Computed values

Q: What does r²SCAN give for La<sub>2</sub>MnAuC (space group P4/mmm)?
A: The quadrupole coupling size (Mn) is 155 MHz, the highest NQR line (Mn) is 46.6 MHz and the field gradient's asymmetry (C) is 0.00.

Q: What does PBEsol give for Sr3Mg3Ga8 (space group C2/m)?
A: The density of states within about 0.4 eV of the Fermi level is 0.314 states/eV per atom.

Task: estimate the r²SCAN+rVV10 result for MgPu<sub>2</sub>Cl<sub>6</sub> (space group C2/m).
Answer: field gradient Vzz (Mg) -0.37 ×10²¹ V/m², field gradient's asymmetry (Mg) 0.44, quadrupole coupling size (Mg) 1.78 MHz and highest NQR line (Mg) 0.515 MHz

Task: estimate the r²SCAN with HSE06 band edges result for a vacancy on the O sublattice (V<sub>O</sub>) in titanite (calcium titanium silicate) (space group C2/c) (4e site (0, 0.07, 0.25)) (remark: further charges may be stable).
Answer: transition level above valence band (+2/+1) 3.82 eV and transition level below conduction band (+2/+1) 0.87 eV

Q: What does r²SCAN give for CrFeRh4Ga2 (space group P4/mmm)?
A: The resistivity times mean free path along worst axis is 52.9 ×10⁻¹⁶ Ω m² and the spin polarisation of current is 86 %.

Task: estimate the r²SCAN result for ScCuBeP2 (space group P3m1).
Answer: plasma frequency 0.88 eV, rms Fermi velocity 2.89 ×10⁵ m/s, resistivity times mean free path 191 ×10⁻¹⁶ Ω m², lowest plasma frequency 0.88 eV, highest plasma frequency 0.89 eV and resistivity times mean free path along best axis 185 ×10⁻¹⁶ Ω m²

Q: What does r²SCAN give for Mg<sub>2</sub>SbN (space group P6<sub>3</sub>/mmc)?
A: The shear modulus is 39.0 GPa, the Young's modulus is 101 GPa, the Poisson ratio is 0.29, the density is 4.59 g/cm³, the hydrostatic bulk modulus is 78.1 GPa and the universal anisotropy index is 4.0.

Task: estimate the r²SCAN+rVV10 shifted to the HSE06 gap result for RbLaSe2 (space group R-3m).
Answer: onset of direct absorption at 1 per μm 3.38 eV, computed onset above band gap 0.38 eV, onset of direct absorption at 10 per μm 3.48 eV, direct absorption at 589 nm 0.00 per μm and efficiency of an ideal solar cell 0.5 μm thick by direct absorption 1.5 %